1. BaLa<sub>2</sub>Ga<sub>6</sub> intermetallic (#191): r2SCAN states at the Fermi level 0.58 per eV per atom
2. RbCa2Nb3O10 (P4/mmm): r2SCAN with spin–orbit coupling valence spin splitting 0.00 meV, valence spin splitting coefficient α 0.00 eV Å, conduction spin splitting 0.00 meV, conduction spin splitting coefficient α 0.00 eV Å
3. SrMg2F6 (P-31m), at 300 K: r2SCAN median free path (heat carriers) 20 nm, median speed (heat carriers) 3.1 km/s, median lifetime (heat carriers) 5.9 ps
4. calcium lanthanum zinc germanide Ca<sub>2</sub>LaZn<sub>2</sub>Ge<sub>2</sub> (#166): r2SCAN+rVV10 resistivity times mean free path along worst axis 40.9 ×10⁻¹⁶ Ω m²
5. Ta<sub>5</sub>Mo<sub>4</sub>Pd intermetallic (#123): r2SCAN interband ε2 (3 eV) 18, interband ε2 (5 eV) 16
6. CrOCl (#59): vdW-DF3-opt2 spin moment of Cr 2.34 μB
7. magnesium antimonide Mg<sub>7</sub>Sb (#225): r2SCAN states at the Fermi level 0.37 per eV per atom
8. Hf4NbCN4 (R3m), neutral Hf vacancy (site 4 of 4), 30-atom cell, from the pure elements: r2SCAN+SOC (remark: doubtful: it includes the strain energy of another functional's geometry) defect formation energy 1.60 eV